1. MoCaO3 (I4/mcm, #140), fixed SrMoO3 cell: PBEsol+DMFT electronic specific heat coefficient 10.020 mJ/(mol K²)
2. VMoSeTe3 (P3m1, #156): PBEsol+DMFT electronic specific heat coefficient 25.248 mJ/(mol K²)
3. GaPdMg2Ba (P4/mmm, #123): r²SCAN E_hull 99 meV atom⁻¹, cohesive energy 2.89 eV/atom, N(E_F) 0.31 per eV per atom, γ_bare 3.70 mJ/(mol K²), density ρ 4.70 g/cm³
4. Co2ThGe2 (I4/mmm, #139): r²SCAN E_hull 0.0 meV atom⁻¹, cohesive energy 5.20 eV/atom, N(E_F) 0.51 per eV per atom, γ_bare 6.00 mJ/(mol K²), density ρ 9.86 g/cm³, formation energy with SOC -0.569 eV/atom
5. Bi2Sn2Au3 (C2/m, #12): r²SCAN+rVV10 E_hull 27 meV atom⁻¹, cohesive energy 3.40 eV/atom, N(E_F) 0.39 per eV per atom, γ_bare 6.37 mJ/(mol K²), density ρ 11.62 g/cm³, formation energy with SOC -0.036 eV/atom
6. Hg4TeSe3 (Pmn21): r²SCAN+rVV10 E_hull 27 meV atom⁻¹, cohesive energy 1.90 eV/atom, N(E_F) 0.005 per eV per atom, γ_bare 0.104 mJ/(mol K²), density ρ 7.97 g/cm³, formation energy with SOC -0.217 eV/atom
7. wurtsalt ZrZnN2 (P3m1, #156): r²SCAN vibrational entropy S_vib at T = 50 K 5.6 J/(mol K), vibrational entropy S_vib at T = 100 K 21.6 J/(mol K), vibrational entropy S_vib at T = 200 K 54.8 J/(mol K), vibrational entropy S_vib at T = 298 K 82.8 J/(mol K), vibrational entropy S_vib at T = 600 K 143.6 J/(mol K), vibrational entropy S_vib at T = 1000 K 192.0 J/(mol K)
8. Co2Sc7S2(010) slab (Imm2, #44), 6.8 Å thin film: PBEsol+DMFT electronic specific heat coefficient 39.62 mJ/(mol K²)
9. Ni5Pt4 (I4/mmm, #139): PBEsol+DMFT electronic specific heat coefficient 78.165 mJ/(mol K²)
10. Cu12NbTi2 (I4/m, #87): PBEsol+DMFT electronic specific heat coefficient 27.66 mJ/(mol K²)
11. Sr6N2Te3 (I4/mmm): r²SCAN+rVV10 vibrational entropy S_vib at T = 50 K 68 J/(mol K), vibrational entropy S_vib at T = 100 K 179 J/(mol K), vibrational entropy S_vib at T = 200 K 331 J/(mol K), vibrational entropy S_vib at T = 298 K 431 J/(mol K), vibrational entropy S_vib at T = 600 K 616 J/(mol K), vibrational entropy S_vib at T = 1000 K 755 J/(mol K)
12. PuPtBa2O6 (C2/m, #12): r²SCAN+U E_hull 72 meV atom⁻¹, N(E_F) 0.08 per eV per atom, γ_bare 2.0 mJ/(mol K²), density ρ 8.12 g/cm³, N(E_F) including spin-orbit coupling 0.11 per eV per atom
13. Y2Pd4InGa3 (P-4m2): r²SCAN E_hull 34 meV atom⁻¹, cohesive energy 4.36 eV/atom, N(E_F) 0.56 per eV per atom, γ_bare 13.3 mJ/(mol K²), density ρ 8.13 g/cm³
14. Co3Sn2 with Zn on 4 of 8 Sn sites: r²SCAN (remark: it fails the test of stability) excess volume relative to the pure elements -4.74 %, formation enthalpy 0.0778 eV/atom, energy relative to competing phases 0.099 eV/atom
15. AuRu2Hf3 (P4/mmm, #123): PBEsol+DMFT electronic specific heat coefficient 6.762 mJ/(mol K²)
16. MnGe2 (I4/mcm): PBEsol+DMFT electronic specific heat coefficient 22.983 mJ/(mol K²)
17. GaNi6Ge (P4/mmm, #123): r²SCAN E_hull 0.0 meV atom⁻¹, cohesive energy 4.59 eV/atom, N(E_F) 0.63 per eV per atom, γ_bare 11.76 mJ/(mol K²), density ρ 9.28 g/cm³
18. Rh2KP2 (I4/mmm, #139): PBEsol+DMFT electronic specific heat coefficient 3.560 mJ/(mol K²)
19. MoSi2-type PdZr2: PET-OMAD-S (machine-learned potential) minimum optical phonon frequency ω_min at the Γ point (imaginary modes negative) 110.7 cm-1, linear CTE α_avg (300 K) 11.76 10⁻⁶/K, Gruneisen gamma at 300 K 2.056, constant-pressure heat capacity at 300 K 73.59 J/(mol K), S(298.15 K) 117.12 J/(mol K)
20. TaBSe (R-3m, #166): r²SCAN+rVV10, quasi-harmonic to first order, at constant pressure, with the electrons' part, if any C_P (r²SCAN, T = 300 K) 61.2 J/(mol K)
21. Pt2MoW (P4/mmm, #123): GGA-PBEsol minimum optical phonon frequency ω_min at the Γ point (imaginary modes negative) 94.56 cm-1, linear CTE α_avg (300 K) 8.541 10⁻⁶/K, CTE perpendicular to c at 300 K 10.89 10⁻⁶/K, linear thermal expansion coefficient parallel to the c axis at 300 K 3.841 10⁻⁶/K, Gruneisen gamma at 300 K 2.957, constant-pressure heat capacity at 300 K 100.48 J/(mol K)
22. CoCr3(001) slab (Cmcm, #63), 6.0 Å thin film: PBEsol+DMFT electronic specific heat coefficient 43.44 mJ/(mol K²)
23. GaNaGe2O6 pyroxene: r²SCAN C_v(50 K) 25 J/(mol K), C_v(100 K) 77 J/(mol K), C_v(200 K) 147 J/(mol K), C_v(298 K) 184 J/(mol K), C_v(600 K) 227 J/(mol K), C_v(1000 K) 241 J/(mol K)
24. GaMn4C2As (P-6m2, #187), external pressure of 3 GPa: PBEsol+DMFT electronic specific heat coefficient 147.84 mJ/(mol K²)
25. TiCr2 (Fd-3m): PBEsol+DMFT electronic specific heat coefficient 4.491 mJ/(mol K²)
26. Sc6Si2Se3S (C2/m, #12): r²SCAN E_hull 19 meV atom⁻¹, cohesive energy 5.24 eV/atom, N(E_F) 0.33 per eV per atom, γ_bare 9.4 mJ/(mol K²), density ρ 4.10 g/cm³
27. In2Rh3La (P6/mmm, #191): r²SCAN E_hull 0.0 meV atom⁻¹, cohesive energy 4.84 eV/atom, N(E_F) 0.59 per eV per atom, γ_bare 8.28 mJ/(mol K²), density ρ 9.05 g/cm³
28. NbOF3 (niobium oxytrifluoride) (Cmcm, #63): r²SCAN+rVV10 C_v(50 K) 20.0 J/(mol K), C_v(100 K) 49.5 J/(mol K), C_v(200 K) 83.0 J/(mol K), C_v(298 K) 99.0 J/(mol K), C_v(600 K) 116.5 J/(mol K), C_v(1000 K) 121.5 J/(mol K)
29. AuLa4Ge3 (Pmm2, #25): r²SCAN E_hull 66 meV atom⁻¹, cohesive energy 4.75 eV/atom, N(E_F) 0.51 per eV per atom, γ_bare 9.68 mJ/(mol K²), density ρ 7.32 g/cm³, formation energy with SOC -0.914 eV/atom
30. Fe5Ta4Hf (P4/mmm, #123): r²SCAN E_hull 71 meV atom⁻¹, cohesive energy 6.22 eV/atom, N(E_F) 0.60 per eV per atom, γ_bare 14.0 mJ/(mol K²), density ρ 13.45 g/cm³, formation energy with SOC -0.078 eV/atom
31. AuSr2Sb (Fm-3m, #225): r²SCAN minimum optical phonon frequency ω_min at the Γ point (imaginary modes negative) 44.66 cm-1, linear CTE α_avg (300 K) 20.49 10⁻⁶/K, Gruneisen gamma at 300 K 1.897, constant-pressure heat capacity at 300 K 101.68 J/(mol K), S(298.15 K) 204.60 J/(mol K)
32. InPd2Mg2 (R-3m, #166): r²SCAN E_hull 28 meV atom⁻¹, cohesive energy 3.39 eV/atom, N(E_F) 0.34 per eV per atom, γ_bare 4.00 mJ/(mol K²), density ρ 7.22 g/cm³